Calculated properties

According to r2SCAN, TaPt12Sn3 (space group #123) has a colour CIELAB (L*) of 82, a colour CIELAB (a*) of -2, a colour CIELAB (b*) of 1 and a colour CIELAB (C*) of 3.

At the r2SCAN+rVV10 level, the Fd-3m NdMg2 (110)/F-43m SiC (110) interface shows a shortest distance across of 2.36 Å and an interface dipole of -1.99 eV.

At the r2SCAN level, Ti3Ru4Ge (space group #47) shows an energy of formation of -0.76 eV per atom.

At the r2SCAN level, orthorhombic ruthenium diboride shows a percent change of axes for 1 percent of volume (a) of 0.43, a percent change of axes for 1 percent of volume (b) of 0.31 and a percent change of axes for 1 percent of volume (c) of 0.26.

According to r2SCAN+U, ZnSc11W12O48 (space group P1) (remark: the magnetic order is undecided) has a largest atomic moment of 0.45 μB, a magnetisation of 0.01 T and a lead of parallel spins over the best other order of -1 meV per magnetic atom.

According to r2SCAN+rVV10, BaAg2AsSe4 (space group #23) has a field gradient Vzz (As) of 1.28 ×10²¹ V/m², a field gradient's asymmetry (As) of 0.96, a quadrupole coupling size (As) of 9.66 MHz, a highest NQR line (As) of 5.52 MHz, a field gradient Vzz (Se) of 31.8 ×10²¹ V/m² and a field gradient's asymmetry (Se) of 0.73.

At the r2SCAN+U level, rhombohedral lanthanum cobaltite shows a net moment of 0.00 μB per atom. Experiment gives LaCoO3 (phase not stated) a saturation moment per atom of 0.14 μB (film, 10 K, epitaxially strained on LSAT(111)).

At the r2SCAN level, Sr2Au8Bi (space group #12) shows a states at the Fermi level of 0.31 per eV per atom.

According to r2SCAN, Ti3InO (space group #63) has an elastic constant (C11) of 254 GPa, an elastic constant (C12) of 78.3 GPa, an elastic constant (C13) of 111 GPa, an elastic constant (C22) of 222 GPa, an elastic constant (C23) of 99.3 GPa and an elastic constant (C33) of 218 GPa.

According to r2SCAN, the (1 1 0) surface of CuAu-I-type platinum manganese has a work function of 4.48 eV.

According to r2SCAN, CaIr4Ge6 (space group I-42m) has a permittivity at 633 nm (ε1) of 17 and a permittivity at 633 nm (ε2) of 8.9.

According to HSE06 + spin-orbit coupling, p-type carriers in SrSn2F6 (space group #15) has a Seebeck coefficient at 900 K (doping 1e+18 per cm³) of 776 μV/K, a Seebeck coefficient at 900 K (doping 1e+19 per cm³) of 578 μV/K, a Seebeck coefficient at 900 K (doping 1e+20 per cm³) of 379 μV/K and a Seebeck coefficient at 900 K (doping 1e+21 per cm³) of 178 μV/K.